| compound | space group | system | method | Ru IS vs. Ru metal [mm/s] | quadrupole coupling eQV_zz at the Ru site [mm/s] | EFG Vzz (Ru) [×10²¹ V/m²] | EFG asymmetry parameter η at the Ru site |
|---|---|---|---|---|---|---|---|
| Na3In3RuO8 | #166 | Ru-99 Moessbauer spectrometry | DFT-r2SCAN | -0.23 | 1.42 | 18.3 | 0.23 |
| MnFe2Ru | I4/mmm | 99Ru Mössbauer spectrum | DFT-r2SCAN | -0.02 | -0.47 | -6.07 | 0.00 |
| Y5Mg4Ru | P4/mmm | 99Ru Mössbauer spectrum | DFT-r2SCAN | -0.13 | -0.01 | -0.138 | 0.00 |
| RuRh3Al4 | #47 | Ru-99 Moessbauer spectrometry | DFT-r2SCAN | -0.45 | -0.48 | -6.20 | 0.08 |
| Y3RuPt2 | #123 | Ru-99 Moessbauer spectrometry | DFT-r2SCAN | -0.15 | 0.29 | 3.79 | 0.00 |